According to derived from the RPA on the volume (on r2SCAN's orbitals), BaAuO2 (C2/m, monoclinic) has a mass density ρ within the random phase approximation (RPA) of 8.48 g/cm^3. According to derived from the RPA on the volume (on r2SCAN's orbitals), Fe2Co13 (P-1) has a mass density ρ within the random phase approximation (RPA) of 8.72 g/cm^3.